Within r²SCAN, the Co-Pt compound Co13Pt2 (P-1) is found to have a volume of the unit cell of 175.8 Å³, a number of formula units Z of 1 and a volume per atom of 11.72 Å³.

silver titanium fluoride (AgTiF6) (P-1) was studied in r2SCAN+U, where its volume of the unit cell equals 111.0 Å³ and its number of formula units Z equals 1.

Sr4Sb2O (I4mm) was studied in TM (remark: doubtful), where its volume of the unit cell (Z = 2) equals 423.5 Å³.

Within PBE, lanthanum lead zirconium oxide (La2PbZrO6) (R-3) is found to have a volume of the unit cell (hexagonal axes) of 504.3 Å³ and a number of atoms in the cell of 30.

strontium palladium copper germanide (Sr2Pd2CuGe3) (Pm) was studied in PBEsol, where its volume of the unit cell equals 163.1 Å³, its number of formula units Z equals 1 and its volume per atom equals 20.39 Å³.

Within HSE06, lithium metaniobate (LiNbO3) (P63) is found to have a volume of the unit cell (Z = 2) of 99.20 Å³ and a volume per atom of 9.920 Å³.

Within PET-OMat-S (machine-learned potential), Ti2MoGa (P4/mmm) is found to have a volume of the unit cell (4 atoms) of 63.71 Å³.

Ba2CuMgMo2F14 (C2/c) was studied in r2SCAN+U, where its volume of the unit cell (80 atoms) equals 1107 Å³.

SbSn2 (P2) was studied in PET-MAD-S 1.6 (machine-learned potential), where its volume of the unit cell (12 atoms) equals 336.9 Å³.

copper gallium germanide (CuGaGe) (F-43m) was studied in r²SCAN, where its volume of the unit cell (Z = 4) equals 195.1 Å³.

Within LDA, the Li-Pd-Au compound Li2PdAu (Fm-3m) is found to have a volume of the unit cell (Z = 4) of 206.4 Å³ and a volume per atom of 12.90 Å³.

the Ca-Au-Ag compound Ca2AuAg (Fm-3m) was studied in vdW-DF2, where its volume of the unit cell (16 atoms) equals 420.6 Å³.

Within r²SCAN, Lu2NiAg (P4/mmm) is found to have a volume of the unit cell (Z = 1) of 79.16 Å³.

Within vdW-DF-cx, α-VIr (Cmmm) is found to have a volume of the unit cell (Z = 4) of 107.4 Å³.

Within r2SCAN+rVV10, rubidium thallium telluride (RbTl3Te4) (I422) is found to have a volume of the unit cell of 551.0 Å³ and a number of atoms in the cell of 16.

the Sc-Ir-Zn compound Sc3Ir2Zn (P4/mmm) was studied in r²SCAN, where its volume of the unit cell equals 103.4 Å³ and its number of atoms in the cell equals 6.

Li2ZnGeTe4 (I-4) was studied in r2SCAN+rVV10, where its volume of the unit cell equals 469.8 Å³ and its number of atoms in the cell equals 16.

Within r²SCAN, the Ir-Zn compound IrZn2 (I4/mmm) is found to have a volume of the unit cell of 81.54 Å³ and a number of atoms in the cell of 6.

Within r2SCAN+SOC, Hf3TaCN3 (Immm) is found to have a volume of the unit cell of 184.0 Å³ and a number of formula units Z of 2.

strontium niobium oxide (SrNb2O5) (Cmmm) was studied in r2SCAN+rVV10, where its volume of the unit cell equals 196.8 Å³ and its number of formula units Z equals 2.

the Hf-Ti-Mo-Pd compound HfTiMoPd (P4mm) was studied in PBEsol, where its volume of the unit cell (Z = 1) equals 65.87 Å³ and its volume per atom equals 16.47 Å³.

Within PET-MAD-S 1.6 (machine-learned potential), mitrofanovite Pt3Te4 is found to have a volume of the unit cell (hexagonal axes) of 520.9 Å³ and a number of formula units Z of 3.

Within r2SCAN+rVV10, C13H9BrOS (P21) is found to have a volume of the unit cell of 553.5 Å³ and a number of atoms in the cell of 50.

Within PBE, metallic silver (Ag) is found to have a volume of the unit cell of 71.35 Å³, a number of atoms in the cell of 4 and a volume per atom of 17.84 Å³.